Computed values

HSE06+SOC predicts that mobile holes (h⁺) in Bi2S3 [R-3m, #166] has a highest power factor normalised by the relaxation time at room temperature of 25 ×10¹⁰ W/(m K² s), a highest power factor normalised by the relaxation time at 600 K of 57 ×10¹⁰ W/(m K² s) and a highest power factor normalised by the relaxation time at 900 K of 85 ×10¹⁰ W/(m K² s).